Calculated properties

| Crystal | Space group | Functional | States at the Fermi level [per eV per atom] |
|---|---|---|---|
| Zr3Ti2Sn3 | P63/mcm, hexagonal | r2SCAN meta-GGA | 0.54 |
| Ba2Ga3Si2 | C2/m, monoclinic | r2SCAN meta-GGA | 0.42 |
| BaSrB12 | Fm-3m, cubic | r2SCAN meta-GGA | 0.009 |
| Ca2YNi9 | R-3m, rhombohedral | r2SCAN meta-GGA | 0.63 |
| CuSc6S5 | C2/m, monoclinic | r2SCAN meta-GGA | 0.36 |
| Ba4Sb3 | I-43d, cubic | r²SCAN+rVV10 | 1.10 |
| Y2MgIn3 | Fmmm, orthorhombic | r2SCAN meta-GGA | 0.49 |
| Mg4RhPt3 | P4/mmm, tetragonal | r2SCAN meta-GGA | 0.28 |
| Mn3Pd3Au2 | Cmmm | r2SCAN meta-GGA | 0.20 |
| LaScGe | I4/mmm, tetragonal | r2SCAN meta-GGA | 0.51 |
| YPd6In5 | Cmmm, orthorhombic | r2SCAN meta-GGA | 0.33 |
| Mg3Cu2 | P4/mbm | r2SCAN meta-GGA | 0.26 |
| Ti5B2P | I4/mcm | r2SCAN meta-GGA | 0.67 |
| Cu3SiO4 | I-42m, tetragonal | r2SCAN meta-GGA | 0.61 |
| Ba2BiZnO6 | Fm-3m | r2SCAN meta-GGA | 0.53 |
| RuIrGa2 | Fm-3m, cubic | r2SCAN meta-GGA | 0.24 |